At the r2SCAN level, CuMgMo2N3 (space group P3m1, no. 156) shows a cell volume V (77 atoms) of 786.9 Å³.
At the PET-OMAD-S (machine-learned potential) level, ScCN2F (space group Cmcm, no. 63) shows a cell volume of 205.8 Å³ and a number of formula units Z of 4.
According to r2SCAN, Na3AlF6 (space group I4/mmm, no. 139) has a unit cell volume (20 atoms) of 281.8 Å³ and a volume per atom of 14.09 Å³.
According to r2SCAN, MnPt3Sb8 (space group R-3, no. 148) has a cell volume V (hexagonal axes, Z = 3) of 835.6 Å³.